DFT results

compound  symmetry  case  functional  remark  result
Ni$_{8}$BeGe$_{3}$  Pm  element: Be  a learned potential, harmonic, at constant volume, without any electrons' part, on a structure that the potential relaxed and DFT didn't  -  harmonic heat capacity at 298 K by a learned potential 272 J/(mol K)
La8GeTe4S3  R-3m  -  r2SCAN+rVV10  -  energy above the convex hull 15 meV atom⁻¹; energy of cohesion 5.57 eV per atom; D(E$_{F}$) 0.47 per eV per atom; band value of the electronic specific heat coefficient 17.8 mJ/(mol K²); density ρ 6.18 g/cc; formation energy with SOC -1.996 eV per atom
Ni$_{8}$Cu$_{3}$  C2/m  -  PBEsol+DMFT  -  electronic specific heat coefficient 142.3 mJ/(mol K²)
Ta4Ru  I4/m  -  PBEsol+DMFT  -  electronic specific heat coefficient 7.325 mJ/(mol K²)
Rh$_{2}$CoSe$_{6}$  -  (100)-oriented film, ~9 Å thick, indexed on the ordered crystal's axes, outermost Se replaced by S  PBEsol+DMFT  -  electronic specific heat coefficient 31.923 mJ/(mol K²)
(Al$_{2}$O$_{3}$)$_{0.404}$(La$_{2}$O$_{3}$)$_{0.211}$(B$_{2}$O$_{3}$)$_{0.14}$(SiO$_{2}$)$_{0.246}$ glass  -  -  r2SCAN+rVV10  a learned potential made the glass  phonon contribution to the entropy at 300 K 1.97 k_B per atom; vibrational zero-point energy 90.1 meV atom⁻¹
Ti3AlC  Pm-3m  -  PBEsol+DMFT  -  electronic specific heat coefficient 7.700 mJ/(mol K²)
CrPd$_{2}$Au$_{6}$  C2/m  -  r2SCAN  -  energy above the convex hull 0.0 meV atom⁻¹; energy of cohesion 3.69 eV per atom; D(E$_{F}$) 0.34 per eV per atom; band value of the electronic specific heat coefficient 7.29 mJ/(mol K²); density ρ 16.05 g/cc; formation energy with SOC -0.120 eV per atom